First-principles data

[PBEsol] La-Pd-Sn compound LaPdSn₄ (Cmcm): unit cell volume (Z = 4) = 597.2 Å³
[r²SCAN+rVV10] SrLa2Ga5 (R-3m): unit cell volume (hexagonal axes) = 1253 Å³, number of formula units Z = 6, volume per atom = 26.10 Å³
[PET-OMat-S (machine-learned potential)] RbFeS2 (C2/c): unit cell volume (16 atoms) = 437.4 Å³
[LDA] ZnGeO3 (C2/m): unit cell volume (Z = 4) = 202.2 Å³, volume per atom = 10.11 Å³
[PBEsol] In₃Al₂P₃As₂ (Cm): unit cell volume = 484.7 Å³, number of formula units Z = 2
[PBEsol] YH2F (P4/mmm): unit cell volume = 77.25 Å³, number of formula units Z = 1
[PBEsol] Li₆PBi (P6̄m2): unit cell volume = 142.4 Å³, number of formula units Z = 1, volume per atom = 17.80 Å³
[LDA] AlGeTe (R-3m): unit cell volume (hexagonal axes) = 490.4 Å³, number of atoms in the cell = 18, volume per atom = 27.25 Å³
[r2SCAN] Mg4Pt2In5 (P2/m): unit cell volume = 231.0 Å³, number of atoms in the cell = 11
[PBEsol] Sc-Rh-Ni-Cu compound ScRhNiCu (F4̄3m): unit cell volume = 216.5 Å³, number of atoms in the cell = 16, volume per atom = 13.53 Å³
[SevenNet-0 (machine-learned potential)] FeCoPdIr (Pmmm): unit cell volume = 52.41 Å³, number of formula units Z = 1, volume per atom = 13.10 Å³
[r2SCAN] Mn-Fe-Ga compound MnFe₃Ga₂ (C2/c): unit cell volume = 602.9 Å³, number of formula units Z = 8
[rev-vdW-DF2] Pb₄C₃Ge (R3m): unit cell volume (hexagonal axes, Z = 3) = 529.6 Å³
[r²SCAN+D3(BJ)] Cs₄CdAsP (R3m): unit cell volume (hexagonal axes) = 964.1 Å³, number of atoms in the cell = 21
[LAK] diamond-cubic Ge (Fd-3m): unit cell volume = 194.4 Å³, number of atoms in the cell = 8, volume per atom = 24.30 Å³
[r2SCAN] Ti-V-Fe compound TiVFe₄ (F4̄3m): unit cell volume = 310.8 Å³, number of formula units Z = 4